formula; symmetry; functional; result
La1 Mn1 Si1; P4/nmm; MACE-MPA-0 (machine-learned potential); unit cell volume (Z = 2) 125.9 Å³
C3 Mn7; Pnma; r2SCAN; unit cell volume (40 atoms) 409.2 Å³
phenakite-type lithium molybdate; -; SCAN; "unit cell volume (hexagonal axes) 1681 Å³; number of formula units Z 18; volume per atom 13.34 Å³"
ZnAlMoO4; P-4m2; r2SCAN; unit cell volume (Z = 4) 285.9 Å³
sodium disulfide (NaS); F4̄3m; PET-OMAD-S (machine-learned potential); cell volume V (8 atoms) 242.5 Å³
Li1 Lu1 Pt1 Sn1; F4̄3m; PBEsol; unit cell volume (Z = 4) 283.8 Å³
Ni1 Pt3 Rh1; Cm; PBEsol; "unit-cell volume 138.7 Å³; number of atoms in the cell 10; volume per atom 13.87 Å³"
La1 P2 Y1; R3̄m; MACE-MPA-0 (machine-learned potential); volume of the conventional unit cell (hexagonal axes, 12 atoms) 301.4 Å³